First-principles data

r²SCAN run on Y3MgPd4 [P4/mmm, tetragonal] (remark: metallic, and in good metals electrons carry most of the heat) finished: bulk over shear modulus = 2.93, longitudinal sound speed = 4.31 km/s, transverse sound speed = 2.09 km/s, mean sound speed = 2.35 km/s, Debye temperature = 257 K, minimum lattice thermal conductivity = 0.64 W/(m K)
TPSS run on AlBAs2 [R3m, rhombohedral], (0001) in-plane biaxial strain of +2% finished: calculated band gap = 0.43 eV
r²SCAN run on Y4Pd3Al16 [P4/mmm, tetragonal] finished: mean Bader basin volume (Y) = 15.8 Å³, mean Bader basin volume (Pd) = 33.1 Å³, mean Bader basin volume (Al) = 16.2 Å³
r²SCAN run on YZnAl [C2/m] finished: states at the Fermi level per eV per atom of its element (Y 4d) = 0.86, states at the Fermi level per eV per atom of its element (Zn 3d) = 0.013, states at the Fermi level per eV per atom of its element (Al 3p) = 0.26
r²SCAN run on Eu2MgReO6 [P2_1/c, monoclinic] finished: states at Fermi level with spin-orbit coupling = 0.73 per eV per atom
r2SCAN+SOC run on Ag2Al [C2/c], (001) surface, 4.6 Å film finished: work function = 4.56 eV
r2SCAN+rVV10 run on orthorhombic MgTe2O5(010) with a rhombohedral Sb(0001) overlayer finished: shortest distance across = 3.06 Å, interface dipole = -0.18 eV
r²SCAN run on NiRh4Pt7 [P-3m1] finished: plasma frequency = 6.16 eV, rms Fermi velocity = 3.91 ×10⁵ m/s, resistivity times mean free path = 5.91 ×10⁻¹⁶ Ω m², lowest plasma frequency = 4.11 eV, highest plasma frequency = 6.96 eV, resistivity times mean free path along best axis = 4.53 ×10⁻¹⁶ Ω m²
r²SCAN run on Al4N3P [P-43m, cubic] finished: lattice constant a = 4.650 Å, density = 2.988 g/cm³, mean distance to the nearest neighbour = 1.990 Å, shortest distance from P to its first shell of neighbours = 2.193 Å, longest distance from P to its first shell of neighbours = 2.193 Å
r2SCAN with HSE06 band edges run on α-BaZn2As2 [Pnma], As vacancy, site 4c at 0.35 0.25 0.04 (remark: further charges may be stable) finished: unpaired electrons (charge +1) = 0.00, unpaired electrons (charge -1) = 0.00, unpaired electrons (charge -2) = 1
r2SCAN+rVV10 run on Ba2ScAs2 [Ibam, orthorhombic] finished: elastic constant (C11) = 52.4 GPa, elastic constant (C12) = 34.5 GPa, elastic constant (C13) = 31.2 GPa, elastic constant (C22) = 74.7 GPa, elastic constant (C23) = 21.0 GPa, elastic constant (C33) = 81.3 GPa
r2SCAN+rVV10 run on zinc-blende AlSb(110) with a tetragonal La2O2Te(103) overlayer finished: work of separation = 0.829 J/m², shortest distance across = 1.81 Å, interface dipole = -1.92 eV
r²SCAN run on Ca4MgIn5 [P4/mmm] finished: states at the Fermi level = 0.42 per eV per atom
GGA-PBEsol run on ScZn2BiO6 [R3, rhombohedral] finished: lowest optical phonon at the zone centre (negative if imaginary) = 99.61 cm⁻¹
r2SCAN+rVV10 run on C14H42CdN4O16 [C2, monoclinic] finished: elastic constant (C46) = 0.8 GPa
r²SCAN run on Hf3Mo2Zn [Cmmm] finished: field gradient Vzz (Mo) = -5.97 ×10²¹ V/m², field gradient's asymmetry (Mo) = 0.53, quadrupole coupling size (Mo) = 3.18 MHz, highest NQR line (Mo) = 0.908 MHz, field gradient Vzz (Zn) = 1.54 ×10²¹ V/m², field gradient's asymmetry (Zn) = 0.53